DFT results

MgRu₆As₄ (space group #187)
functional: DFT-r2SCAN
unscreened Drude ħω_p: 3.05 eV
minimum unscreened ħω_p over polarizations: 2.63 eV
lowest plasmon energy: 21.93 eV
solar absorptance α_s (opaque): 45 %
luminous transmittance T_lum for a 10 nm thin film: 26 %
hyperbolic bandwidth: 0.00 eV

Cu₂ZnSiTe₃S (space group #8)
functional: DFT-r2SCAN
DOS effective mass m_d* of the conduction band: 0.27 m₀
conduction-band effective DOS at 300 K: 3.5e+18 cm^-3
energy separation between the two lowest conduction bands: 1.26 eV
m_h: 0.42 m₀
valence-band density-of-states effective mass: 0.77 m₀
valence-band effective DOS at 300 K: 1.7e+19 cm^-3

β-NaAlO₂
functional: DFT-r2SCAN
bulk modulus B: 88 GPa

Ca₂Pt₄AlSn₃ (space group #115)
functional: DFT-r2SCAN
R(450 nm): 48 %
R(550 nm): 56 %
R(633 nm): 66 %
R(650 nm): 67 %

Tl₂BeGeS₄ (space group #82)
functional: DFT-r2SCAN
ΔH_f: -0.6 eV/atom

VWSi4 (space group C2/m)
functional: DFT-r2SCAN
ΔH_f: -0.4 eV/atom

PdAl₅ (space group #140)
functional: DFT-r2SCAN
Pd 4d partial density of states at the Fermi level per eV per Pd atom: 0.076
Al 3p partial density of states at the Fermi level per eV per Al atom: 0.14

AgAlSe₂O₈ (space group #12)
functional: optB88-vdW
theoretical largest eigenvalue gap in the neighborhood of the Fermi level: 1.832 eV
theoretical E_LUMO − E_HOMO: 1.832 eV

Sc₃In₂Se₆ (space group #12)
functional: r2SCAN+rVV10
magnetization M: 0.0 Bohr magnetons per atom

SiC₂N₄(110) (Pn3̄m) on top of La₂O₂S(011̄1) (P3̄m1)
functional: r2SCAN+rVV10
minimum atom–atom distance between film and substrate: 1.60 Å

Sr₂NiPd₃Ge₄ (space group #115)
functional: DFT-r2SCAN
optical absorption per unit volume of a small spherical particle in water between 400 and 700 nm: 33 μm²/μm³
optical absorption per unit volume of a small spherical particle in water between 700 and 1350 nm: 4.5 μm²/μm³

ThFeCH (space group P42/mmc)
functional: DFT-r2SCAN
atomic volume: 13 Å3/atom

CuNbO3 (space group P21/c)
functional: DFT-r2SCAN
C44: 41.8 GPa
C55: 60.7 GPa
C66: 78.4 GPa
C15: -5.2 GPa
C25: 28.7 GPa
C35: 22.6 GPa

Sr2ZnBiAs (space group Cmc21)
functional: DFT-PBEsol
bulk modulus B: 36 GPa

Mg₂HfIn₃ (space group #65)
functional: r2SCAN+rVV10
bulk modulus B: 73 GPa

LaAgOS (space group #129), (101)-oriented surface, La termination above AgO, from the bulk band edges
functional: DFT-r2SCAN
surface ionization energy: 3.6 eV

Cs2NaMnF6 (space group I4/mmm)
functional: r2SCAN+U
per-atom electron population of the occupied Cs(5p) states: 5.9
occupied Cs 5p band center relative to the valence band maximum: -6.10 eV
per-atom electron population of the occupied Mn(3d) states: 4.8
occupied Mn 3d band center relative to the valence band maximum: -3.68 eV
per-atom electron population of the occupied F(2p) states: 5.7
occupied F 2p band center relative to the valence band maximum: -3.23 eV

Sc₂CuAl₃ (space group #187)
functional: DFT-PBEsol
ΔH_f: -0.4 eV/atom

Ti3Mo2Mn4Al3C6 (space group Cmcm), double counting: fixed, bands: r2scan, kelvin: 600
functional: r2SCAN+DMFT at 600 K with a fixed double counting
DMFT magnetic-ion character of the band-edge states (lesser of the two edge values, 0 if there is no gap or a broad band defines it): 0.00 %

SrAs(101̄0) (P6̄2m) deposited on SrBi₂O₄(100) (C2/m)
functional: r2SCAN+rVV10 with HSE06 band edges
barrier height for holes going from the film to the substrate: 2.23 eV
barrier height for electrons going from the substrate to the film: -0.73 eV

RhPt₂Cu (space group #166)
functional: DFT-r2SCAN
total DOS at the Fermi energy calculated with SOC: 1.06 per eV per atom
cohesive energy with SOC: 4.93 eV/atom

Mg2Rh5GaB2 (space group P4/mbm)
functional: r2SCAN + SOC
remark: The undoped crystal's own electrons and holes change the coefficient by 10 μV/K or more up to 10²¹ per cm³ at 300 K, up to 10²¹ at 600 K and up to 10²¹ at 900 K, and the second set's often at heavier doping and lower temperature too. Those values hang on the overlap, and on giving electrons and holes the same relaxation time. r2SCAN can close a real gap
undoped a-axis Seebeck coefficient at 300 K: 6 μV/K
undoped a-axis Seebeck coefficient at 600 K: 10 μV/K
undoped a-axis Seebeck coefficient at 900 K: 12 μV/K
intrinsic c-axis thermopower at 300 K: 15 μV/K
intrinsic c-axis thermopower at 600 K: 25 μV/K
intrinsic c-axis thermopower at 900 K: 35 μV/K

Sb₂TeSe₂(0001) (R3m) deposited on SrO(100) (Fm3̄m)
functional: r2SCAN+rVV10 with HSE06 band edges
barrier height for electrons going from the substrate to the film: -3.97 eV

BaCo3Cu2 (space group P6/mmm)
functional: HSEsol
C13: 45.66 GPa
C33: 152.8 GPa
C44: 31.97 GPa
largest local magnetic moment (spin contribution): 1.876 μ_B
Poisson's ratio from the Hill-averaged bulk and shear moduli: 0.314
polycrystalline longitudinal sound velocity: 4.095 km s⁻¹